Simulation summary

Q: What does r2SCAN+rVV10 give for melt-quenched amorphous Si34.3Al4.2Ba3.3O18N40.1 (remark: a learned potential made the glass)?
A: The high-frequency dielectric constant is 3.58 and the static dielectric constant (electronic + ionic) is 8.95.

Task: estimate the r²SCAN result for La2Ag3Al [Cm].
Answer: Al-site Vzz 1.27 ×10²¹ V/m², quadrupole asymmetry parameter for aluminum 0.01, absolute value of the nuclear quadrupole coupling constant of aluminum 4.48 MHz and highest Al NQR frequency 1.35 MHz

Task: estimate the r²SCAN result for Zr3O3N2 [#36] (300 K).
Answer: lattice contribution to the thermal conductivity parallel to a 11 W/(m K), κph ∥ b 8.1 W/(m K) and κph ∥ c 11 W/(m K)

Task: estimate the r2SCAN+rVV10 result for Au2Ir2Te5 [#12].
Answer: enthalpy of formation -0.18 eV/atom

Q: What does r2SCAN, from the Fermi surface give for Be5Si3 [#63]?
A: The mean plasma frequency is 3.14 eV.

Task: estimate the r2SCAN with spin–orbit coupling result for holes in ScSbO4 [Cmmm].
Answer: S (600 K, doping 1e+18 cm⁻³) 658 μV K⁻¹, S (600 K, doping 1e+19 cm⁻³) 460 μV K⁻¹, S (600 K, doping 1e+20 cm⁻³) 266 μV K⁻¹ and S (600 K, doping 1e+21 cm⁻³) 105 μV K⁻¹

Task: estimate the r2SCAN with HSE06 band edges result for Sc on Mg's site in Mg3Al2Si3O12 [Ia-3d].
Answer: photoluminescence linewidth at 300 K for recombination of a valence-band hole with the defect in charge state 0 0.75 eV

Q: What does r2SCAN+D3(BJ) give for a zirconium-for-titanium substitution in TiSn3S5Se3 [#6] (1 in every 4 substituted)?
A: The calculated HOMO-LUMO gap is 0.072 eV.